Simulation summary

A (112)-oriented surface of Ni6AlSi (space group P4/mmm) (slab: large) was studied in learned potential, on a structure that it relaxed and DFT didn't, where its H2O adsorption energy from a machine learning potential (structure relaxed with that potential, not DFT) equals -0.42 eV, its NH3 adsorption energy from a machine learning potential (structure relaxed with that potential, not DFT) equals -0.96 eV and its ΔΔE_ads(H2O − NH3) (relaxed and evaluated with the same ML potential, not DFT-relaxed) equals 0.544 eV.